DFT results

r2SCAN+U gives Mn4O(PO4)2 (P21/c) a shortest P–O distance of 1.52 Å and a shortest Mn–O distance of 1.99 Å.
r2SCAN+U+rVV10 predicts that Tl3CoBr6 (Cmc21) has a shortest Co–Br distance of 2.40 Å and a shortest Tl–Br distance of 2.98 Å.